formula; space group; case; method; result
Ag3Er2CsTe5; Cmcm; at 300 K; r2SCAN+rVV10; "cubic forces at classical thermal displacements percent of harmonic 25; four phonon percent of heat carrying phonons scattering 14; tunnelling percent of conductivity 25"
graphite (C); P63/mmc; at 300 K; r2SCAN+rVV10; "cubic forces at classical thermal displacements percent of harmonic 8; four phonon percent of heat carrying phonons scattering 3; tunnelling percent of conductivity 0.00"
K3YB2O6; Pnnm; at 300 K; DFT-r2SCAN; cubic forces at classical thermal displacements percent of harmonic 15
CrTeSe4; P2/m; at 600 K; r2SCAN+rVV10; "cubic forces at classical thermal displacements percent of harmonic 23; four phonon percent of heat carrying phonons scattering 9; tunnelling percent of conductivity 2"
ZrMnSr2S5; Cmc2_1; at 300 K; DFT-r2SCAN; "cubic forces at classical thermal displacements percent of harmonic 19; four phonon percent of heat carrying phonons scattering 10; tunnelling percent of conductivity 15"
HfP4S12; I4_1/a; at 300 K; DFT-r2SCAN; "cubic forces at classical thermal displacements percent of harmonic 16; four phonon percent of heat carrying phonons scattering 30; tunnelling percent of conductivity 34"
WTaCa2O6; P2_1/c; at 600 K; r2SCAN+U; "cubic forces at classical thermal displacements percent of harmonic 22; four phonon percent of heat carrying phonons scattering 13; tunnelling percent of conductivity 22"
IrP2O7; P-1; at 300 K; DFT-r2SCAN; "cubic forces at classical thermal displacements percent of harmonic 13; four phonon percent of heat carrying phonons scattering 19; tunnelling percent of conductivity 4"
Ba5(AsO4)3Cl; P63/m; at 300 K; DFT-r2SCAN; "cubic forces at classical thermal displacements percent of harmonic 17; four phonon percent of heat carrying phonons scattering 12; tunnelling percent of conductivity 33"
D0a Ni3Nb; -; at 600 K; DFT-r2SCAN; "cubic forces at classical thermal displacements percent of harmonic 20; four phonon percent of heat carrying phonons scattering 18; tunnelling percent of conductivity 5"
Tm(SeO3)F; P21/c; at 300 K; DFT-r2SCAN; "cubic forces at classical thermal displacements percent of harmonic 15; four phonon percent of heat carrying phonons scattering 6; tunnelling percent of conductivity 11"
Ag3F8; P2_1/c; at 300 K; DFT-r2SCAN; "cubic forces at classical thermal displacements percent of harmonic 19; four phonon percent of heat carrying phonons scattering 17; tunnelling percent of conductivity 24"